Simulation summary

| Crystal | Space group | Functional | Result |
|---|---|---|---|
| ZrNb₂Mo₂ | Cmcm, orthorhombic | DFT-r2SCAN | imaginary part of the interband dielectric function at 3 eV 18; imaginary part of the interband dielectric function at 5 eV 17 |
| Mg₆Ir₅Zn | Cmmm, orthorhombic | DFT-r2SCAN | imaginary part of the interband dielectric function at 0.5 eV 76; imaginary part of the interband dielectric function at 0.75 eV 56; imaginary part of the interband dielectric function at 1 eV 38; imaginary part of the interband dielectric function at 1.25 eV 30; imaginary part of the interband dielectric function at 1.5 eV 23; imaginary part of the interband dielectric function at 2 eV 17 |